Formula  Symmetry  Theory  Result
Sr₂Pt₄CuSb₃  #115  r2SCAN  unit cell volume 220.5 Å³; number of formula units Z 1; volume per atom 22.05 Å³
bismuth ferrite (BiFeO₃)  #167  r2SCAN  unit-cell volume (hexagonal axes, 30 atoms) 360.9 Å³
Li₄Nb₄SO₇  #8  PBEsol  unit-cell volume (Z = 2) 328.0 Å³; volume per atom 10.25 Å³
Tl2FeIF4  P21/c  r2SCAN  cell volume 327.2 Å³; number of formula units Z 2
B1 magnesium oxide  -  PBE  cell volume (8 atoms) 76.99 Å³
Cd₂TeSe  #115  PBE  cell volume V 132.3 Å³; number of formula units Z 1; volume per atom 33.08 Å³
MgZn₃Se₄  #8  HSE06  unit cell volume 383.6 Å³; number of formula units Z 2
Sc₂CoIn  #123  PBEsol  unit cell volume (4 atoms) 72.84 Å³
Ba₄TeSeH₄  #65  SevenNet-0 (machine-learned potential)  volume of the unit cell (Z = 2) 535.6 Å³
Mg₂In₃CrS₈  #166  r2SCAN  unit cell volume (hexagonal axes, 42 atoms) 906.4 Å³
TbRh₃In₂  #164  r2SCAN  volume of the unit cell (Z = 1) 104.9 Å³
RuAl2Sn4  C2  r2SCAN  cell volume V 2187 Å³; number of atoms in the cell 84; volume per atom 26.03 Å³